K₂NiP₂ in Cmcm by r²SCAN -> lattice vibrational entropy at 50 K 21.5 J/(mol K), lattice vibrational entropy at 100 K 63.0 J/(mol K), lattice vibrational entropy at 200 K 128.0 J/(mol K), lattice vibrational entropy at 298 K 172.0 J/(mol K), lattice vibrational entropy at 600 K 255.5 J/(mol K), lattice vibrational entropy at 1000 K 318.5 J/(mol K)
Mg₂PdAg in Fm-3m by PBEsol -> lowest zone-centre optic mode frequency (negative when imaginary) 95.00 cm-1, linear CTE α_avg (300 K) 17.84 ppm/K, Grüneisen parameter at 300 K 1.995, isobaric heat capacity at 300 K 97.60 J/(mol K), entropy at 298.15 K 142.68 J/(mol K)
TiPtGa in P6₃/mmc by r²SCAN -> isochoric molar heat capacity at 50 K 23.7 J/(mol K), isochoric molar heat capacity at 100 K 49.2 J/(mol K), isochoric molar heat capacity at 200 K 66.3 J/(mol K), isochoric molar heat capacity at 298 K 70.8 J/(mol K), isochoric molar heat capacity at 600 K 73.8 J/(mol K), isochoric molar heat capacity at 1000 K 74.4 J/(mol K)
Pd₂PtGe in Fmmm by r²SCAN -> E_above_hull 16 meV/atom, cohesion energy 4.83 eV per atom, density of states at the Fermi level 0.15 per eV per atom, bare electronic specific heat coefficient γ 1.36 mJ/(mol K²), density ρ 13.26 g/cm³, formation energy with SOC -0.374 eV per atom
ZrGeSeS₃ in Cmc2₁ by r²SCAN+rVV10 -> isochoric molar heat capacity at 50 K 31.8 J/(mol K), isochoric molar heat capacity at 100 K 78.6 J/(mol K), isochoric molar heat capacity at 200 K 121.2 J/(mol K), isochoric molar heat capacity at 298 K 135.0 J/(mol K), isochoric molar heat capacity at 600 K 145.8 J/(mol K), isochoric molar heat capacity at 1000 K 148.2 J/(mol K)
Zr₂VMnGe₂ in P-4m2, (001) facet, 7.1-Å-thick slab by PBEsol+DMFT -> coefficient of the T-linear term in the electronic heat capacity 20.970 mJ/(mol K²)
SnSi₅C₆ in P3m1 by r²SCAN -> lowest zone-centre optic mode frequency (negative when imaginary) 97.08 cm-1, linear CTE α_avg (300 K) 2.392 ppm/K, Grüneisen parameter at 300 K 0.690, isobaric heat capacity at 300 K 174.0 J/(mol K), entropy at 298.15 K 134.6 J/(mol K)
Fe6AlSn in P4/mmm by r²SCAN -> E_above_hull 86 meV/atom, cohesion energy 4.37 eV per atom, density of states at the Fermi level 0.50 per eV per atom, bare electronic specific heat coefficient γ 9.44 mJ/(mol K²), density ρ 7.69 g/cm³, formation energy with SOC -0.017 eV per atom
HfSnS₃ in Pnma by r²SCAN+rVV10 -> lattice vibrational entropy at 50 K 25.5 J/(mol K), lattice vibrational entropy at 100 K 62.0 J/(mol K), lattice vibrational entropy at 200 K 123.5 J/(mol K), lattice vibrational entropy at 298 K 167.5 J/(mol K), lattice vibrational entropy at 600 K 250.5 J/(mol K), lattice vibrational entropy at 1000 K 313.5 J/(mol K)
EuPtSi in P2₁3 by r²SCAN -> E_above_hull 0.0 meV/atom, cohesion energy 5.32 eV per atom, density of states at the Fermi level 0.50 per eV per atom, bare electronic specific heat coefficient γ 3.51 mJ/(mol K²), density ρ 9.42 g/cm³, formation energy with SOC -1.132 eV per atom
KCr₅Te₈ in C2/m by r²SCAN+rVV10 -> E_above_hull 0.0 meV/atom, cohesion energy 3.40 eV per atom, density of states at the Fermi level 0.25 per eV per atom, bare electronic specific heat coefficient γ 8.1 mJ/(mol K²), density ρ 5.82 g/cm³, formation energy with SOC -0.556 eV per atom
HfTa₃CN₃ in Pm-3m by PBEsol -> lowest zone-centre optic mode frequency (negative when imaginary) 106.7 cm-1, linear CTE α_avg (300 K) 7.904 ppm/K, Grüneisen parameter at 300 K 2.661, isobaric heat capacity at 300 K 160.16 J/(mol K), entropy at 298.15 K 202.24 J/(mol K)
La₃Ni₇Au₂ in R-3m by r²SCAN -> E_above_hull 111 meV/atom, cohesion energy 4.59 eV per atom, density of states at the Fermi level 0.59 per eV per atom, bare electronic specific heat coefficient γ 16.8 mJ/(mol K²), density ρ 10.24 g/cm³, formation energy with SOC -0.335 eV per atom
A15 Cr₃Pt by PET-OMAD-S (machine-learned potential) -> lowest zone-centre optic mode frequency (negative when imaginary) 82.11 cm-1, linear CTE α_avg (300 K) 9.012 ppm/K, Grüneisen parameter at 300 K 2.264, isobaric heat capacity at 300 K 93.84 J/(mol K), entropy at 298.15 K 116.44 J/(mol K)
CsKP in P-3m1 by r²SCAN+rVV10 -> E_above_hull 70 meV/atom, cohesion energy 2.13 eV per atom, density of states at the Fermi level 0.68 per eV per atom, bare electronic specific heat coefficient γ 4.77 mJ/(mol K²), density ρ 2.33 g/cm³
Sc₂RuZn₂ in I4/mmm by PBEsol+DMFT -> coefficient of the T-linear term in the electronic heat capacity 3.535 mJ/(mol K²)
Y₂AuAl₂ in P4/mbm by r²SCAN -> E_above_hull 85 meV/atom, cohesion energy 4.42 eV per atom, density of states at the Fermi level 0.66 per eV per atom, bare electronic specific heat coefficient γ 7.80 mJ/(mol K²), density ρ 6.46 g/cm³, formation energy with SOC -0.664 eV per atom
Hf₂PdPt₅ in Pbam by r²SCAN -> E_above_hull 2 meV/atom, cohesion energy 6.77 eV per atom, density of states at the Fermi level 0.06 per eV per atom, bare electronic specific heat coefficient γ 1.12 mJ/(mol K²), density ρ 18.63 g/cm³, formation energy with SOC -1.091 eV per atom
VS₂ (vanadium disulfide) in Cmcm by PBEsol+DMFT -> coefficient of the T-linear term in the electronic heat capacity 11.283 mJ/(mol K²)
MgPd₂Ga₂ in P4/mbm by r²SCAN -> E_above_hull 45 meV/atom, cohesion energy 3.69 eV per atom, density of states at the Fermi level 0.23 per eV per atom, bare electronic specific heat coefficient γ 2.70 mJ/(mol K²), density ρ 7.99 g/cm³
CrMnSb₂ in P-3m1 by r²SCAN -> E_above_hull 5 meV/atom, cohesion energy 3.14 eV per atom, density of states at the Fermi level 0.36 per eV per atom, bare electronic specific heat coefficient γ 3.36 mJ/(mol K²), density ρ 6.71 g/cm³, formation energy with SOC -0.186 eV per atom
Zr₄FeAu in P4/mcc by r²SCAN -> E_above_hull 94 meV/atom, cohesion energy 5.35 eV per atom, density of states at the Fermi level 0.65 per eV per atom, bare electronic specific heat coefficient γ 9.24 mJ/(mol K²), density ρ 8.46 g/cm³, formation energy with SOC -0.224 eV per atom
Ti₄V₂Mo₅ in P-1 by r²SCAN -> E_above_hull 58 meV/atom, cohesion energy 5.17 eV per atom, density of states at the Fermi level 1.00 per eV per atom, bare electronic specific heat coefficient γ 26.0 mJ/(mol K²), density ρ 7.55 g/cm³
Tb₂Ni₁₂P₇ in P-6 by r²SCAN -> E_above_hull 0.0 meV/atom, density of states at the Fermi level 0.47 per eV per atom, bare electronic specific heat coefficient γ 23.1 mJ/(mol K²), density ρ 8.02 g/cm³
Ni₃Si (trinickel silicide) in Fm-3m by r²SCAN -> E_above_hull 82 meV/atom, cohesion energy 5.01 eV per atom, density of states at the Fermi level 0.63 per eV per atom, bare electronic specific heat coefficient γ 5.96 mJ/(mol K²), density ρ 8.09 g/cm³ [experiment: Ni3Si (Cu3Au type, Pm-3m): density 7.905 g/cm³]
V2GaN in R-3m by r²SCAN -> E_above_hull 46 meV/atom, cohesion energy 5.07 eV per atom, density of states at the Fermi level 0.62 per eV per atom, bare electronic specific heat coefficient γ 5.80 mJ/(mol K²), density ρ 6.45 g/cm³
BiSn₄PTe₄ in Cm, temperature: 300 by PET-OMat, anharmonic (SCPH), at 300 K, on a structure that the potential relaxed and DFT didn't -> volume at 300 K from SCPH with a machine-learned potential 31.80 Å³ per atom, SCPH vibrational entropy S_vib at 300 K (MLIP) 503 J/(mol K)
B2 TaRu in Pm-3m by PBEsol+DMFT -> coefficient of the T-linear term in the electronic heat capacity 9.612 mJ/(mol K²)
FeTe₃ in P2₁/m by PBEsol+DMFT -> coefficient of the T-linear term in the electronic heat capacity 12.036 mJ/(mol K²)
NbPt₂ in I4/mmm by r²SCAN -> lowest zone-centre optic mode frequency (negative when imaginary) 108.2 cm-1, linear CTE α_avg (300 K) 9.386 ppm/K, basal-plane linear expansion coefficient α⊥ at 300 K 10.24 ppm/K, linear expansion coefficient α∥c at 300 K 7.681 ppm/K, Grüneisen parameter at 300 K 2.882, isobaric heat capacity at 300 K 74.94 J/(mol K)
Ca₈La in I4/mmm by r²SCAN -> E_above_hull 28 meV/atom, cohesion energy 2.26 eV per atom, density of states at the Fermi level 0.88 per eV per atom, bare electronic specific heat coefficient γ 18.63 mJ/(mol K²), density ρ 1.98 g/cm³
non-crystalline Se₀.₃₉Ga₀.₂₉As₀.₂₁Ge₀.₁₁ by r²SCAN+rVV10 (remark: a learned potential made the glass) -> vibrational entropy S_vib at 300 K 4.47 k_B per atom, zero-point vibrational energy 28.9 meV/atom